Calculated properties

YTc2 in P63/mmc by DFT-r2SCAN => cell volume V 220.0 Å³, number of formula units Z 4, volume per atom 18.33 Å³
GaB₃N₃As in No. 156 by DFT-PBEsol => unit-cell volume 72.62 Å³, number of formula units Z 1
MoPd₅ intermetallic in No. 65 by DFT-HSE06 => volume of the unit cell (Z = 2) 177.6 Å³
Ni2In in Fd-3m by DFT-r2SCAN => unit cell volume 325.6 Å³, number of atoms in the cell 24
cubic CaSiO₃ perovskite in No. 221 by rigid-ion Morse (force field) => unit cell volume 48.31 Å³, number of atoms in the cell 5, volume per atom 9.662 Å³
Pt₄AuZn₃ intermetallic in No. 69 by SevenNet-l3i5 (machine-learned potential) => unit-cell volume 486.0 Å³, number of formula units Z 4, volume per atom 15.19 Å³
W₂Mo intermetallic in No. 139 by DFT-PBEsol => cell volume 93.37 Å³, number of atoms in the cell 6
BaCa₃Se₄ (barium calcium selenide) in No. 187 by DFT-r2SCAN => conventional cell volume 457.1 Å³, number of formula units Z 2
In₂AsSb in No. 8 by SevenNet-l3i5 (machine-learned potential) => volume of the unit cell 527.6 Å³, number of formula units Z 4
Nb₂MoPt intermetallic in No. 225 by DFT-PBEsol => volume of the conventional unit cell 261.7 Å³, number of formula units Z 4
ordered Pt₃Al₀.₅In₀.₅ in No. 225 by DFT-r2SCAN => unit cell volume (32 atoms) 494.9 Å³
GaCdPSe in No. 160 by DFT-r2SCAN => unit cell volume (hexagonal axes, 12 atoms) 288.1 Å³
MnH₃BO₄ in No. 4 by DFT-PBE => unit cell volume 188.1 Å³, number of formula units Z 2
VNb₂N₃ (vanadium niobium nitride) in No. 8 by DFT-r2SCAN => cell volume V (12 atoms) 121.7 Å³
In6AlP4As3 in R3m by GFN1-xTB (tight binding) => unit cell volume (hexagonal axes, Z = 3) 1100 Å³, volume per atom 26.19 Å³
Tl₃PBr₆ in No. 225 by DFT-PBE => volume of the unit cell (40 atoms) 1444 Å³